r2SCAN run on orthorhombic CeMnH5 (Cmcm, #63) finished: Re(ε) at 633 nm = 6.1, ε″(633 nm) = 2.9
r2SCAN run on Ta2CrB6 (P6/mmm) finished: optical absorption per unit volume of a small spherical particle in water between 400 and 700 nm = 16 μm²/μm³, optical absorption per unit volume of a small spherical particle in water between 700 and 1350 nm = 4.1 μm²/μm³
r2SCAN run on cubic MgNi3B (Pm-3m, #221) finished: plasma frequency ω_p = 3.94 eV, rms electron group velocity at E_F = 3.23 ×10⁵ m/s, product of resistivity and mean free path = 12.3 ×10⁻¹⁶ Ω m², transport spin polarization P_t = 46 %
r2SCAN run on monoclinic YMoN3 (C2/c, #15), evaluated at temperature T = 300 K finished: cubic-to-harmonic force ratio in percent at classical thermal displacements = 13, percentage contribution of four-phonon processes to the scattering of heat-carrying phonons = 5, percent of lattice heat conduction due to interband phonon tunneling = 6
r2SCAN with HSE06 band edges run on cubic lutetium oxide, point defect Hf_Lu, site at 0 0 0, multiplicity 8, Wyckoff letter a (remark: further charges may be stable) finished: number of singly occupied orbitals in the +1 charge state = 0.00, number of singly occupied orbitals in the 0 charge state = 1
LDA run on tetragonal Zr4IrCu (P4/mmm, #123) (remark: doubtful: it includes the strain energy of another functional's geometry) finished: E_f = -0.33 eV atom⁻¹
OFR2 run on rhombohedral BaScIn2O6 (R-3, #148) finished: average DOS within approximately ±0.2 eV of the Fermi level = 1.033 states/eV per atom
r2SCAN+rVV10 run on trigonal B6Sb (P-3m1, #164) finished: net spin moment = 0.00 μB/atom